First-principles data

r2SCAN meta-GGA gives antiperovskite Sr3SnO (Pm-3m) a unit cell volume of 136.8 Å³ and a number of formula units Z of 1.
PET-OMat-S (machine-learned potential) gives Ni5Sn (Cmmm) a volume of the unit cell of 146.1 Å³ and a number of atoms in the cell of 12.